First-principles data

Compound; Space group; System; Theory; Theoretical bandgap energy [eV]
indium ruthenium aluminum oxide (In2RuAlO6); R-3; cell parameters taken from Bi2RuAlO6; r2SCAN meta-GGA; 0.00